First-principles data

Li2SiO3 (lithium metasilicate) in Cmc21 | r2SCAN | Raman shift Δν̃ of the most intense peak: 978 cm-1 | % of total integrated Raman intensity in the dominant peak: 29 | absolute Raman efficiency of the dominant peak: 15 ×10⁻⁹ per cm per sr | total Raman efficiency S_tot: 51 ×10⁻⁹ per cm per sr | average electronic permittivity εel: 2.56
benitoite-type BaTiSi3O9 | r2SCAN | Raman shift Δν̃ of the most intense peak: 944 cm-1 | % of total integrated Raman intensity in the dominant peak: 15 | absolute Raman efficiency of the dominant peak: 42 ×10⁻⁹ per cm per sr | total Raman efficiency S_tot: 280 ×10⁻⁹ per cm per sr | average electronic permittivity εel: 3.13